[the Bethe-Salpeter equation (on r2SCAN's bands)] delafossite CuGaO2, gap: HSE06: lowest singlet exciton binding energy from the Bethe–Salpeter equation = 0.272 eV, energy of the first non-dark singlet exciton relative to the lowest singlet = 235 meV, E(S_1) − E(T_1) = 110.3 meV
[the Bethe-Salpeter equation (on r2SCAN's bands)] F3HOSi in C2221, gap: G0W0: lowest singlet exciton binding energy from the Bethe–Salpeter equation = 1.320 eV, first bright exciton energy above S_1 = 0.000 meV, energy of the first non-dark singlet exciton relative to the lowest singlet = 0.000 meV, total oscillator strength f_tot of the first bright exciton = 0.23 per nm³, polarization-maximized oscillator strength of the lowest bright excitonic transition = 0.7 per nm³, E(S_1) − E(T_1) = 316.5 meV
[the Bethe-Salpeter equation (on r2SCAN's bands)] layered perovskite F4K2Mg, gap: HSE06: lowest singlet exciton binding energy from the Bethe–Salpeter equation = 1.923 eV, first bright exciton energy above S_1 = 0.000 meV, total oscillator strength f_tot of the first bright exciton = 4.73 per nm³, polarization-maximized oscillator strength of the lowest bright excitonic transition = 7.1 per nm³, E(S_1) − E(T_1) = 247.3 meV
[the Bethe-Salpeter equation (on r2SCAN's bands)] brannerite-type MgO6V2, gap: G0W0: lowest singlet exciton binding energy from the Bethe–Salpeter equation = 0.944 eV, first bright exciton energy above S_1 = 0.000 meV, energy of the first non-dark singlet exciton relative to the lowest singlet = 0.000 meV, total oscillator strength f_tot of the first bright exciton = 0.29 per nm³, polarization-maximized oscillator strength of the lowest bright excitonic transition = 0.9 per nm³, E(S_1) − E(T_1) = 401.4 meV
[the Bethe-Salpeter equation (on r2SCAN's bands)] BF4Li in Pmn21: lowest singlet exciton binding energy from the Bethe–Salpeter equation = 2.192 eV, first bright exciton energy above S_1 = 231 meV, total oscillator strength f_tot of the first bright exciton = 0.18 per nm³, polarization-maximized oscillator strength of the lowest bright excitonic transition = 0.5 per nm³, E(S_1) − E(T_1) = 268.4 meV
[the Bethe-Salpeter equation (on r2SCAN's bands)] elpasolite F6K2NaSc: lowest singlet exciton binding energy from the Bethe–Salpeter equation = 3.623 eV, first bright exciton energy above S_1 = 297 meV, total oscillator strength f_tot of the first bright exciton = 0.76 per nm³, E(S_1) − E(T_1) = 220.4 meV
[the Bethe-Salpeter equation (on r2SCAN's bands)] FISr in P4/nmm: lowest singlet exciton binding energy from the Bethe–Salpeter equation = 0.642 eV, first bright exciton energy above S_1 = 177 meV, total oscillator strength f_tot of the first bright exciton = 7.25 per nm³, polarization-maximized oscillator strength of the lowest bright excitonic transition = 10.9 per nm³, E(S_1) − E(T_1) = 182.2 meV
[the Bethe-Salpeter equation (on r2SCAN's bands)] B4O7Sn in Pmn21, gap: G0W0: lowest singlet exciton binding energy from the Bethe–Salpeter equation = 0.492 eV, first bright exciton energy above S_1 = 0.000 meV, energy of the first non-dark singlet exciton relative to the lowest singlet = 0.000 meV, total oscillator strength f_tot of the first bright exciton = 0.76 per nm³, polarization-maximized oscillator strength of the lowest bright excitonic transition = 2.3 per nm³, E(S_1) − E(T_1) = 1267.3 meV
[the Bethe-Salpeter equation (on r2SCAN's bands)] CsF6InMg2 in Fm-3m: lowest singlet exciton binding energy from the Bethe–Salpeter equation = 1.089 eV, first bright exciton energy above S_1 = 0.000 meV, energy of the first non-dark singlet exciton relative to the lowest singlet = 0.000 meV, total oscillator strength f_tot of the first bright exciton = 15.83 per nm³, polarization-maximized oscillator strength of the lowest bright excitonic transition = 15.8 per nm³, E(S_1) − E(T_1) = 1414.5 meV
[the Bethe-Salpeter equation (on r2SCAN's bands)] AlH3 in P63/mmc: lowest singlet exciton binding energy from the Bethe–Salpeter equation = 0.999 eV, first bright exciton energy above S_1 = 568 meV, total oscillator strength f_tot of the first bright exciton = 2.68 per nm³, polarization-maximized oscillator strength of the lowest bright excitonic transition = 4.0 per nm³, E(S_1) − E(T_1) = 212.2 meV
[the Bethe-Salpeter equation (on r2SCAN's bands)] BeCsF3 in Cmc21: lowest singlet exciton binding energy from the Bethe–Salpeter equation = 1.632 eV, first bright exciton energy above S_1 = 0.000 meV, total oscillator strength f_tot of the first bright exciton = 0.52 per nm³, polarization-maximized oscillator strength of the lowest bright excitonic transition = 1.6 per nm³, E(S_1) − E(T_1) = 142.0 meV
[the Bethe-Salpeter equation (on r2SCAN's bands)] Cl2O2RbTa in P4/mmm, gap: G0W0: lowest singlet exciton binding energy from the Bethe–Salpeter equation = 0.990 eV, first bright exciton energy above S_1 = 342 meV, polarization-maximized oscillator strength of the lowest bright excitonic transition = 14.7 per nm³, E(S_1) − E(T_1) = 18.5 meV
[the Bethe-Salpeter equation (on r2SCAN's bands)] KNaBr2 in R-3m: lowest singlet exciton binding energy from the Bethe–Salpeter equation = 0.784 eV, first bright exciton energy above S_1 = 0.000 meV, energy of the first non-dark singlet exciton relative to the lowest singlet = 0.000 meV
[the Bethe-Salpeter equation (on r2SCAN's bands)] Hg3SnF6 in R-3: lowest singlet exciton binding energy from the Bethe–Salpeter equation = 0.788 eV, first bright exciton energy above S_1 = 0.000 meV, energy of the first non-dark singlet exciton relative to the lowest singlet = 0.000 meV, total oscillator strength f_tot of the first bright exciton = 8.96 per nm³, polarization-maximized oscillator strength of the lowest bright excitonic transition = 26.9 per nm³, E(S_1) − E(T_1) = 861.1 meV